Sr3Al2As4 (space group C2/c) by DFT (r2SCAN) → unit-cell volume (Z = 4) 970.6 Å³, volume per atom 26.96 Å³
Ni2InBi (space group Pmn21) by SevenNet-l3i5 (machine-learned potential) → unit cell volume 141.9 Å³, number of formula units Z 2
Hf2Cd (space group I4/mmm) by PET-OMat-S (machine-learned potential) → unit cell volume (Z = 2) 132.4 Å³
TaH (space group Cccm) by DFT (r2SCAN) → unit cell volume 81.60 Å³, number of formula units Z 4, volume per atom 10.20 Å³
Sn2Hg2SeTe3 (space group R3m) by rVV10 → volume of the conventional unit cell (hexagonal axes) 723.0 Å³, number of formula units Z 3
Pt2Te13 (space group P21/m) by r2SCAN+rVV10 → unit cell volume 959.7 Å³, number of formula units Z 2, volume per atom 31.99 Å³
YCdAsSe (space group C2/m) by r2SCAN+rVV10 → unit-cell volume 1267 Å³, number of formula units Z 12
YInSnMoS8 (space group I-4m2) by DFT (PBEsol) → unit cell volume (Z = 2) 592.7 Å³
ThSbTe (space group P4/nmm) by DFT (r2SCAN) → unit cell volume (6 atoms) 181.7 Å³
AuSiAs (space group C2) by DFT (r2SCAN) → unit-cell volume 248.4 Å³, number of formula units Z 4
aluminum nitride (AlN) (space group P63/mmc) by rVV10 → unit cell volume 63.01 Å³, number of atoms in the cell 4
Cs2MgZrO4 (space group I-4) by DFT (r2SCAN) → unit-cell volume (Z = 2) 326.6 Å³
BaCaZn (space group C2/m) by DFT (r2SCAN) → cell volume 466.5 Å³, number of formula units Z 4
CdZn2O3 (space group Cmc21) by DFT (r2SCAN) → cell volume (24 atoms) 314.4 Å³, volume per atom 13.10 Å³
lead dithiocyanate (Pb(SCN)2) (space group C2/c) by r2SCAN+rVV10 → volume of the unit cell 513.2 Å³, number of formula units Z 4, volume per atom 18.33 Å³
CaSc2AlO (space group P4/mmm) by DFT (PBEsol) → cell volume (5 atoms) 89.31 Å³
Cd2Be2SeTe3 (space group P3m1) by B1WC → cell volume V 209.9 Å³, number of atoms in the cell 8
VAu2N (space group I4/mmm) by DFT (r2SCAN) → unit cell volume 120.6 Å³, number of formula units Z 2
ZrW2Mo (space group P2/m) by RPBE → cell volume V (Z = 1) 69.94 Å³, volume per atom 17.48 Å³
Ta2MnAu9 (space group P4/mmm) by PET-OMat-S (machine-learned potential) → unit-cell volume 215.0 Å³, number of formula units Z 1, volume per atom 17.92 Å³
Ag3BiSe4 (space group Fmm2) by DFT (r2SCAN) → unit-cell volume 905.2 Å³, number of formula units Z 4
tantalum metal (Ta) (space group Fm-3m) by PET-OMat-S (machine-learned potential) → volume of the conventional unit cell (4 atoms) 75.61 Å³
Sr2FeTaO6 (space group C2/m) by r2SCAN+rVV10 → volume of the unit cell (Z = 2) 248.2 Å³
Ba2SrZr3O9 (space group Pmm2) by MACE-MPA-0 (machine-learned potential) → volume of the conventional unit cell (Z = 1) 228.5 Å³